Computed values

With DFT (r2SCAN), we obtain for Au3SiP7 (P21/m) a bulk elastic modulus of 101 GPa.
With r2SCAN+rVV10, we obtain for CuZn2GaTe4 (I-42m) a specific isochoric heat capacity c$_v$ at T = 298 K of 0.248 kJ/(kg K).
Calculations on rhombohedral VMn$_5$Si$_2$ (No. 166) with DFT (r2SCAN) yield a colour parameter L* of 78, an a* coordinate in CIELAB color space of 0.00, a CIELAB b* of -5 and a chroma C* of 5.
Calculations on the (010) surface plane of monoclinic PtPdTeSe$_3$ (No. 7) (film thickness 18.0 Å) with rev-vdW-DF2 (remark: doubtful: it includes the strain energy of another functional's geometry) yield a surface energy γ of 0.76 J/m².
With r2SCAN+rVV10, we obtain for Ba2PtSe (R-3m) a maximum phonon frequency of 169 cm-1, a maximum ω$_{LO}$(Γ) of 166 cm-1, a phonon band centre of 83 cm-1, a T$_D$ derived from the average phonon frequency of 160 K, a widest phononic band gap of 0 cm-1 and a ZPVE of 15.5 meV atom⁻¹.
Calculations on orthorhombic Tb$_8$CrTe$_{13}$Cl (No. 36) with r2SCAN+rVV10 yield a transport spin polarization P$_t$ of -20 %.
Calculations on CoRh3Pt (Cmcm) with hybrid DFT (HSE06) yield a computed E$_g$ of 0.00 eV.
Calculations on rhombohedral La$_6$CoRh$_2$Au (No. 146) with DFT (r2SCAN) yield an unscreened intraband plasma energy of 2.08 eV, a minimum principal-axis bare plasma energy ħω_p,min of 1.97 eV, a first (lowest) plasmon energy of 10.74 eV, a −ε$_1$/ε$_2$ at 633 nm of 0.08, a fraction of incident sunlight absorbed by an opaque specimen of 43 % and a visible light transmittance of a 10 nm film of 26 %.
Calculations on tetragonal VCoNiGa (No. 119) with DFT (r2SCAN) yield a reflectance at 450 nm of 50 %, a reflectance at 550 nm of 56 %, a reflectance at 633 nm of 56 % and a reflectance at 650 nm of 55 %.
With DFT (r2SCAN), we obtain for the (011) surface of MgB7 (Imma) (ending in 2 B over MgB2) a surface energy γ of 2.80 J/m².
Calculations on the (10$\bar{1}$) surface plane of monoclinic AuCrTe$_4$ (No. 10) (terminated by a half layer of Cr, with Te beneath) with r2SCAN+rVV10 yield an isotropic surface stress f (tensile positive) of -0.2 N/m.
Calculations on vanadium aluminum carbide MAX phase (+4.5% strain applied along the [1$\bar{1}$00] axis) with HISS (remark: without LO-TO splitting) yield an ω$_{max}$(Γ) of 730 cm-1.
Calculations on tetragonal HfTiPd$_2$Cu$_2$In$_2$ (No. 115) with DFT (r2SCAN) yield a Hf 5d PDOS at E$_F$ (states/eV/Hf atom) of 0.79, a Ti 3d PDOS at E$_F$ (states/eV/Ti atom) of 1.22, a Pd 4d PDOS at E$_F$ (states/eV/Pd atom) of 0.16, a Cu 3d PDOS at E$_F$ (states/eV/Cu atom) of 0.14, an In 5s PDOS at E$_F$ (states/eV/In atom) of 0.014 and an In 5p PDOS at E$_F$ (states/eV/In atom) of 0.23.
Calculations on trigonal SrGe$_4$O$_9$ (No. 150) (calculated at 600 K) with DFT (r2SCAN) yield a median velocity of phonons carrying heat along the best-conducting direction of 1.7 km/s and a median phonon scattering time for heat-carrying modes in the direction of best heat conduction of 0.78 ps.
Calculations on the (31$\bar{1}$) surface plane of monoclinic Sc$_2$Tc$_2$C$_3$ (No. 12) with DFT (r2SCAN) yield a surface energy γ of 1.59 J/m².
Calculations on hexagonal Sc$_2$Zn$_6$Sn$_3$ (No. 189) with DFT (r2SCAN) yield a ρλ along the worst axis of 38.1 ×10⁻¹⁶ Ω m².